Calculated properties

We ran r2SCAN+rVV10 shifted to the HSE06 gap on Tl5US5 (C2/m) and found that its theoretical absorption threshold measured from the band-gap energy is 0.30 eV, its energy at which direct absorption first reaches 10 per micrometre is 2.60 eV, its α_direct at λ = 589 nm is 0.0063 per μm and its ideal solar cell efficiency for a 0.5 μm thick absorber with direct absorption only is 14.2 %.

We ran r²SCAN on Zr6PtO (P-1) and found that its density of states at the Fermi energy including spin-orbit interaction is 0.90 per eV per atom and its cohesive energy Ec including the spin-orbit interaction is 6.16 eV per atom.

We ran r²SCAN on a dilute B solute on Si's site in Sc3PtSi3 (Pnma) (remark: with a chemical potential of -1.2 eV for the replaced atom) and found that its dissolution energy from the elemental solute is -0.43 eV.

We ran r²SCAN on the inner-shell 1s electrons of O atoms in Ga3AlO6 (R-3) (reference: IrO2, in space group 136) and found that its binding energy with respect to the top of the valence band is 528.40 eV, its core-electron binding energy shift (ΔCEBE) is -1.60 eV, its initial-state shift is -3.60 eV and its final-state screening contribution to the chemical shift is 2.00 eV.

We ran r2SCAN+rVV10 on melt-quenched amorphous Ge21As21S58 (at.%) (remark: a learned potential made the glass) and found that its harmonic specific heat at 500 K is 0.482 J/g·K and its harmonic specific heat at 600 K is 0.488 J/g·K.

We ran GGA-PBEsol on Cd2HgBe2Se5 (R3m) and found that its lowest ω_opt(Γ) (< 0 if imaginary) is 21.81 cm⁻¹.

We ran r²SCAN on the inner-shell 1s electrons of F atoms in α-calcium pentafluoroaluminate (reference: LiF, in space group 225) and found that its core-electron binding energy shift (ΔCEBE) is 0.65 eV, its initial-state shift is 0.60 eV and its final-state screening contribution to the chemical shift is 0.04 eV.

We ran r²SCAN on La12Ni6Bi (Im-3) and found that its formation enthalpy is -0.3 eV per atom.

When Nb2O3 (niobium sesquioxide) (C2/c) is calculated with r²SCAN, the avg. on-site spring constant k of Nb is 400 N/m and the avg. on-site spring constant k of O is 208 N/m.

We ran GGA-PBEsol on SrBaSi (P42/mmc) and found that its lowest ω_opt(Γ) (< 0 if imaginary) is 35.08 cm⁻¹.

We ran r2SCAN+rVV10 shifted to the HSE06 gap on Zn(NO3)2·2H2O (P21/c) and found that its refractive index n (λ → ∞) is 1.64, its ε_inf is 2.68, its n(589 nm) is 1.66, its Δn (long-wavelength limit) is 0.212, its birefringence (λ = 589 nm) is 0.225 and its Abbe number Vd is 45.

We ran GGA-PBEsol on Ge substituting for Sn in CaPd2Sn (P63/mmc) (1 in 8) and found that its substitution energy is 0.3 eV.